trigonal MgThI6 [P-31m] by SevenNet-l3i5+D3(BJ) (machine-learned potential) → unit cell volume 329.7 Å³, number of formula units Z 1
rhombohedral GaAlSb2 [R3m] by DFT-PBE → conventional cell volume (hexagonal axes) 361.2 Å³, number of atoms in the cell 12
trigonal HfTaMn4 [P-3m1] by DFT-r2SCAN → cell volume V (12 atoms) 180.0 Å³, volume per atom 15.00 Å³
tetragonal NiThS [P4/nmm] by DFT-r2SCAN → cell volume V (6 atoms) 121.0 Å³
La4CuO7 [C2/m] by PET-OMat-S (machine-learned potential) → volume of the conventional unit cell (24 atoms) 368.8 Å³, volume per atom 15.37 Å³
ScHfMo4 [F-43m] by PET-MAD-S 1.6 (machine-learned potential) → unit cell volume 433.7 Å³, number of formula units Z 4, volume per atom 18.07 Å³
SrZrBi2 [R-3m] by DFT-PBE → conventional cell volume (hexagonal axes) 397.2 Å³, number of atoms in the cell 12
ZrCuGe2 [P4/nmm] by mBEEF → unit cell volume (Z = 2) 129.1 Å³